{"compound": "LiKTe", "space_group": "P4/nmm, #129", "system": "+2% [001] uniaxial strain", "method": "DFT-PBEsol", "total energy per atom referenced to zero strain [meV per atom]": 0.674, "σ (uniaxial, tension positive) [GPa]": 0.454}
{"compound": "B2 AlCo", "space_group": "Pm-3m, #221", "system": "+2% strain along [001], no Poisson relaxation", "method": "EAM (force field)", "total energy per atom referenced to zero strain [meV per atom]": 3.498, "σ (uniaxial, tension positive) [GPa]": 5.143}
{"compound": "Au2Ba", "space_group": "P6/mmm, #191", "system": "(10-10) biaxial strain, ε = -1%", "method": "MACE-MPA-0 (machine-learned potential)", "total energy per atom referenced to zero strain [meV per atom]": 0.907, "half-trace of the in-plane stress tensor (compression negative) [GPa]": -0.494}
{"compound": "Al2PAs", "space_group": "P-4m2, #115", "system": "+4.5% equibiaxial strain in (001), other strain components zero", "method": "DFT-PBEsol", "total energy per atom referenced to zero strain [meV per atom]": 44.21, "half-trace of the in-plane stress tensor (compression negative) [GPa]": 6.658}
{"compound": "CdAs2O6", "space_group": "P-31m", "system": "+1.5% uniaxial strain along [0001]", "method": "PET-OMAD-S (machine-learned potential)", "total energy per atom referenced to zero strain [meV per atom]": 1.037, "σ (uniaxial, tension positive) [GPa]": 1.956}
{"compound": "4H-Ag", "space_group": "P6_3/mmc, #194", "system": "(0001) biaxial strain, ε = -4.5%", "method": "DFT-PBE", "remark": "doubtful", "total energy per atom referenced to zero strain [meV per atom]": 49.88}
{"compound": "zinc blende CdS", "system": "(111) biaxial strain, ε = +2%", "method": "MACE-MPA-0 (machine-learned potential)", "total energy per atom referenced to zero strain [meV per atom]": 5.668, "half-trace of the in-plane stress tensor (compression negative) [GPa]": 1.706}
{"compound": "wurtzite ZnS", "space_group": "P6_3mc, #186", "system": "+0.8% [0001] uniaxial strain", "method": "DFT-PBE", "total energy per atom referenced to zero strain [meV per atom]": 0.448, "σ (uniaxial, tension positive) [GPa]": 0.947}
{"compound": "Tl2TeCl6", "space_group": "Fm-3m, #225", "system": "(001) biaxial strain, ε = -0.75%", "method": "DFT (LDA)", "total energy per atom referenced to zero strain [meV per atom]": 0.564, "half-trace of the in-plane stress tensor (compression negative) [GPa]": -0.311}
{"compound": "AuLaGe", "space_group": "P6_3mc, #186", "system": "(0001) biaxial strain, ε = -0.75%", "method": "DFT-r2SCAN", "total energy per atom referenced to zero strain [meV per atom]": 1.414, "half-trace of the in-plane stress tensor (compression negative) [GPa]": -1.091}
{"compound": "2H-SiC", "space_group": "P6_3mc, #186", "system": "+2.4% [0001] uniaxial strain", "method": "revPBE", "total energy per atom referenced to zero strain [meV per atom]": 9.404, "σ (uniaxial, tension positive) [GPa]": 11.65}
{"compound": "Zn2STe", "space_group": "P-4m2, #115", "system": "+3% equibiaxial strain in (001), other strain components zero", "method": "Stillinger-Weber (force field)", "total energy per atom referenced to zero strain [meV per atom]": 25.90, "half-trace of the in-plane stress tensor (compression negative) [GPa]": 5.166}
{"compound": "CdTe", "system": "-1.5% equibiaxial strain in (110), other strain components zero", "method": "Stillinger-Weber (force field)", "total energy per atom referenced to zero strain [meV per atom]": 3.307, "half-trace of the in-plane stress tensor (compression negative) [GPa]": -1.053}
{"compound": "beta-Sn", "space_group": "I41/amd", "system": "+2% biaxial strain in the (001) plane", "method": "PET-MAD-S 1.6 (machine-learned potential)", "total energy per atom referenced to zero strain [meV per atom]": 6.526, "half-trace of the in-plane stress tensor (compression negative) [GPa]": 1.820}
{"compound": "Mo", "system": "[110]–[001] shear strain: +2.25%", "method": "spline MEAM (force field)", "total energy per atom referenced to zero strain [meV per atom]": 2.418, "shear stress τ [GPa]": 2.178}
{"compound": "NiMgO2", "space_group": "R-3m, #166", "system": "+2.4% equibiaxial strain in (0001), other strain components zero", "method": "MACE-MPA-0 (machine-learned potential)", "total energy per atom referenced to zero strain [meV per atom]": 14.62, "half-trace of the in-plane stress tensor (compression negative) [GPa]": 9.694}
{"compound": "SnIn4Ag5", "space_group": "Cm, #8", "system": "+2% equibiaxial strain in (010), other strain components zero", "method": "PET-MAD-S 1.6 (machine-learned potential)", "total energy per atom referenced to zero strain [meV per atom]": 6.209, "half-trace of the in-plane stress tensor (compression negative) [GPa]": 2.200}
{"compound": "ZnO", "space_group": "F-43m, #216", "system": "-1.5% [111] uniaxial strain", "method": "revPBE", "total energy per atom referenced to zero strain [meV per atom]": 1.487, "σ (uniaxial, tension positive) [GPa]": -2.349}
{"compound": "GaBAs2", "space_group": "P-4m2, #115", "system": "-1.2% [110] uniaxial strain", "method": "DFT (LDA)", "total energy per atom referenced to zero strain [meV per atom]": 1.042, "σ (uniaxial, tension positive) [GPa]": -1.471}
{"compound": "L12 Al3Lu", "space_group": "Pm-3m, #221", "system": "(001) biaxial strain, ε = +1%", "method": "PET-OMAD-S (machine-learned potential)", "total energy per atom referenced to zero strain [meV per atom]": 1.122, "half-trace of the in-plane stress tensor (compression negative) [GPa]": 0.932}
{"compound": "SiSn", "space_group": "P63mc", "system": "+1.5% biaxial strain in the (0001) plane", "method": "DFT (LDA)", "total energy per atom referenced to zero strain [meV per atom]": 5.740, "half-trace of the in-plane stress tensor (compression negative) [GPa]": 2.285}
{"compound": "rhombohedral Al4C3", "system": "+1% equibiaxial strain in (0001), other strain components zero", "method": "DFT-PBE", "total energy per atom referenced to zero strain [meV per atom]": 3.036, "half-trace of the in-plane stress tensor (compression negative) [GPa]": 4.131}
{"compound": "brucite MgH2O2", "system": "+0.5% [11-20] uniaxial strain", "method": "PET-OMat-S+D3(BJ) (machine-learned potential)", "total energy per atom referenced to zero strain [meV per atom]": 0.079, "σ (uniaxial, tension positive) [GPa]": 0.698}
{"compound": "Hf2S3O", "space_group": "P2_1, #4", "system": "(001) biaxial strain, ε = -2.4%", "method": "PET-MAD-S 1.6 (machine-learned potential)", "total energy per atom referenced to zero strain [meV per atom]": 13.05, "half-trace of the in-plane stress tensor (compression negative) [GPa]": -4.710}